Computed values

CsKZrF₆ [P312], ε_biax = -1.5% in the (101̄0) plane | PBEsol | lowest optical phonon at the zone centre (negative if imaginary) 25.77 cm⁻¹ | mean electronic relative permittivity 1.961 | long-wavelength refractive index (mean over directions) 1.401